r2SCAN+U run on rhombohedral Rb₂Nb₆VCl₁₈ in R3̄ finished: magnetisation = 0.056 T
r2SCAN+rVV10 run on monoclinic Na₃GdI₆ in C2 finished: site moments (Gd) = 7.01 μB
r²SCAN run on orthorhombic Hf₂N₂Se in Immm finished: elastic constant (C44) = 24.2 GPa, elastic constant (C55) = 66.5 GPa, elastic constant (C66) = 125 GPa
r²SCAN run on cubic Lu₃HgN(110) surface in Pm3̄m finished: surface energy = 1.49 J/m²